Simulation summary

crystal & theory & remark & result \\
\hline
1L-PtTeSe/1L-Mo0.75W0.25Te2 & r²SCAN+rVV10 with HSE06 band edges & this method failed a lab check: barrier for holes & band offset VBM(Mo0.75W0.25Te2) − VBM(PtTeSe) 0.397 eV \\
1L-Bi2Te2Se/1L-BiBrTe & r²SCAN+rVV10 with HSE06 band edges & this method failed a lab check: barrier for holes & band offset VBM(BiBrTe) − VBM(Bi2Te2Se) -0.284 eV \\
MgBr2 on HfS2 & r²SCAN+rVV10 with HSE06 band edges & this method failed a lab check: barrier for holes & band offset VBM(HfS2) − VBM(MgBr2) 1.15 eV \\
1L-TiNBr/1L-InSe & r²SCAN+rVV10 with HSE06 band edges & this method failed a lab check: barrier for holes & band offset VBM(InSe) − VBM(TiNBr) 0.471 eV \\
1L-InOBr/1L-PdSe2 & r²SCAN+rVV10 with HSE06 band edges & this method failed a lab check: barrier for holes & band offset VBM(PdSe2) − VBM(InOBr) 2.00 eV \\
1L-PbI2/1L-In2Se3-down & r²SCAN+rVV10 with HSE06 band edges & this method failed a lab check: barrier for holes & band offset VBM(In2Se3-down) − VBM(PbI2) 1.312 eV \\
BiOI on SnSe2 & r²SCAN+rVV10 with HSE06 band edges & this method failed a lab check: barrier for holes & band offset VBM(SnSe2) − VBM(BiOI) 0.310 eV \\
1L-SnS/1L-SnS2 & r²SCAN+rVV10 with HSE06 band edges & unreliable, as it has next to no gap; this method failed a lab check: barrier for holes & band offset VBM(SnS2) − VBM(SnS) -2.017 eV \\
1L-YOI/1L-HfSSe & r²SCAN+rVV10 with HSE06 band edges & this method failed a lab check: barrier for holes & band offset VBM(HfSSe) − VBM(YOI) 0.658 eV \\
1L-SnSe2/1L-PdSe2 & r²SCAN+rVV10 with HSE06 band edges & this method failed a lab check: barrier for holes & band offset VBM(PdSe2) − VBM(SnSe2) 0.453 eV \\
WSSe on MoTeS & r²SCAN+rVV10 with HSE06 band edges & this method failed a lab check: barrier for holes & band offset VBM(MoTeS) − VBM(WSSe) -0.951 eV \\
1L-CaI2/1L-HfS3 & r²SCAN+rVV10 with HSE06 band edges & this method failed a lab check: barrier for holes & band offset VBM(HfS3) − VBM(CaI2) 0.528 eV \\
1L-CaFI/1L-WTeS & r²SCAN+rVV10 with HSE06 band edges & this method failed a lab check: barrier for holes & band offset VBM(WTeS) − VBM(CaFI) 1.02 eV \\
1L-WSTe/1L-PtTeS & r²SCAN+rVV10 with HSE06 band edges & unreliable, as it has next to no gap; this method failed a lab check: barrier for holes & band offset VBM(PtTeS) − VBM(WSTe) -0.881 eV \\
1L-LaOCl/1L-HfNCl & r²SCAN+rVV10 with HSE06 band edges & this method failed a lab check: barrier for holes & band offset VBM(HfNCl) − VBM(LaOCl) 0.580 eV \\
1L-Mo0.25W0.75S2/1L-HfSSe & r²SCAN+rVV10 with HSE06 band edges & this method failed a lab check: barrier for holes & band offset VBM(HfSSe) − VBM(Mo0.25W0.75S2) -0.222 eV \\